Calculations on AsCuHfSi (#129) with anisotropic Eliashberg theory in r²SCAN yield a superconducting temperature by anisotropic Eliashberg theory in r2SCAN of 0.0 K.